DFT results

With the Bethe-Salpeter equation (on r²SCAN's bands), we obtain for trigonal K2CeBr6 [P-31m] a lowest singlet exciton binding energy from the Bethe–Salpeter equation of 1.949 eV, a splitting between the lowest singlet and the lowest bright exciton of 406 meV, a total oscillator strength per unit volume of the lowest-energy bright exciton of 0.12 per nm³, an oscillator strength f of the lowest-energy bright exciton, maximized over light polarization of 0.4 per nm³ and a singlet–triplet energy gap ΔE_ST of 2.4 meV.
Calculations on BaAs2P [C2/m] with HSE06 hybrid DFT yield a calculated direct band gap of 1.44 eV.
Calculations on hexagonal KAgTe [P63/mmc] with r2SCAN meta-GGA yield a r2SCAN-calculated ε_inf of 6.68.
Calculations on rock-salt VC with GGA-PBE yield a calculated band gap of 0.00 eV. When it is measured, the band gap is 0 eV (NaCl type, a metal, no gap).
With r2SCAN meta-GGA, we obtain for tetragonal Ti2CoNi [P4/mmm] a density of 6.63 g/cm³, an E_hull (compound itself excluded from the hull) of 39 meV atom⁻¹, a cohesive energy (E_coh) of 5.05 eV per atom and a N(E_F) of 0.87 per eV per atom.
Calculations on Tl2Mo2O7 [C2/c] with r²SCAN+rVV10 yield a calculated band gap of 3.09 eV.
With PET-OMat, we obtain for orthorhombic HfTi2C [Cmmm] an isochoric thermal pressure coefficient γ_V (ML potential, 300 K) of -0.65 MPa/K.
Calculations on rhombohedral La3YN4 [R-3m] with r2SCAN meta-GGA yield a B_0 of 138 GPa.